First-principles data

Calculations on CaRu2Al2B (P4/mmm) with r²SCAN yield a heat of formation of -0.55 eV/atom.
Calculations on amorphous FeCoZrNb (atomic ratio Fe:Co:Zr:Nb = 46:30:14:10) with r²SCAN (remark: a learned potential made the glass) yield a density ρ of 7.935 g/cm3, a mean coordination of 12.545, an average nearest-neighbor bond length of 2.698 Å and an E_form of 0.037 eV/atom.
With SevenNet-l3i5 (machine-learned potential), we obtain for Se substituting for S (site 2 of 2) in HfZr3S6 (C2/m) (1 in 18) an energy of substitution of 0.42 eV.
Calculations on trigonal BiInIrO₆ (P3̄1c) with r²SCAN yield a 5p orbital population per In atom (occupied states) of 0.7, a barycentre of the filled part of the In 5p band referenced to the Fermi energy of -4.24 eV, a 5d orbital population per Ir atom (occupied states) of 6.1, a barycentre of the filled part of the Ir 5d band referenced to the Fermi energy of -5.06 eV, a 2p orbital population per O atom (occupied states) of 4.9 and a barycentre of the filled part of the O 2p band referenced to the Fermi energy of -3.41 eV.
Calculations on V6GaAl2 (P-1) with r²SCAN yield a nearest-neighbour spacing d(V–V) of 2.50 Å, a shortest V–Ga bond length of 2.59 Å and a shortest V–Al bond length of 2.60 Å.
Calculations on rhombohedral CuF₂Li (R3̄m) with r²SCAN yield a magnetic moment per atom of 0.00 μB per atom.
With r²SCAN, we obtain for cubic Co₅FeS₈ (F4̄3m) (calculated at 300 K) a phononic part of the thermal conductivity of 21 W m⁻¹ K⁻¹, a κ_lat without phonon-isotope scattering of 21 W m⁻¹ K⁻¹, a κ_lat (grain size 100 nm) of 9.8 W m⁻¹ K⁻¹, a lattice thermal diffusivity of 9.1 mm²/s, a constant-volume heat capacity of 2.35 MJ/(m³ K) and a heat-capacity-weighted anharmonic linewidth (% of frequency) of 0.52.
Calculations on MgPd6As (P4/mmm) with r²SCAN yield an average imaginary part of the interband relative permittivity (800–2500 nm) of 41.
With r2SCAN+rVV10, we obtain for cubic Ca₆NSeSn₂ (Fm3̄m) a mean Bader effective charge QB of Ca of 1.36 e, a mean Bader effective charge QB of Sn of -2.26 e, a mean Bader effective charge QB of N of -2.06 e and a mean Bader effective charge QB of Se of -1.60 e.
With r²SCAN, we obtain for orthorhombic Ga₂O₅Sr₂ (Pbca) an rms atomic displacement of strontium per Cartesian direction at 0 K of 0.041 Å, an rms atomic displacement of gallium per Cartesian direction at 0 K of 0.038 Å and an rms atomic displacement of oxygen per Cartesian direction at 0 K of 0.059 Å.
Calculations on tetragonal BLaMn (P4/nmm) (double counting: fixed, bands: pbesol, kelvin: 600) with PBEsol+DMFT at 600 K with a fixed double counting yield a share of the density of states projected onto magnetic ions at the poorer gap edge in dynamical mean-field theory (0 if there is no gap or a wide band sets it) of 0.00 % and a mean long-time local moment on manganese in dynamical mean-field theory of 1.35 μB.
With GGA-PBEsol, we obtain for the (100) surface of HfTaSi (P4/nmm) (9.5 Å film) a γ_surf of 2.68 J m⁻².
Calculations on tetragonal Cu₂Si₂Th (I4/mmm) with r2SCAN+SOC (remark: The undoped crystal's own electrons and holes change the coefficient by 10 μV/K or more up to 10²¹ per cm³ at 300 K, up to 10²¹ at 600 K and up to 10²¹ at 900 K, and the second set's often at heavier doping and lower temperature too. Those values, of which some even have their sign reversed, hang on the overlap, and on giving electrons and holes the same relaxation time. r2SCAN can close a real gap) yield a Seebeck coefficient at zero doping and 300 K with 1/τ(E) ∝ DOS(E) of -11 μV/K, a Seebeck coefficient at zero doping and 600 K with 1/τ(E) ∝ DOS(E) of -6 μV/K and a Seebeck coefficient at zero doping and 900 K with 1/τ(E) ∝ DOS(E) of 1 μV/K.
Calculations on P42/nmc ZrO2(001) on P42/mnm MoO2(001) with r2SCAN+rVV10 (remark: this method missed its lab check) yield an optical dielectric constant of the film along the surface normal of 4.69.
With HSE06, we obtain for the (010) facet of orthorhombic Au₃Mg₂Y₃Zn (Amm2) (19.5 Å thin film) a density of states within about 0.2 eV of the Fermi energy of 0.672 states/eV per atom.
Calculations on La3Ga4Ge2 (C2/m) with r²SCAN yield a stiffness matrix element C11 of 130 GPa, a stiffness matrix element C12 of 52.5 GPa, a stiffness matrix element C13 of 19.1 GPa, a stiffness matrix element C22 of 164 GPa, a stiffness matrix element C23 of 23.0 GPa and a stiffness matrix element C33 of 172 GPa.